Calculated properties

According to r²SCAN, SrMgAg (space group I4/mmm) has a product of resistivity and electron mean free path along the c direction of 24.79 10⁻¹⁶ Ω m².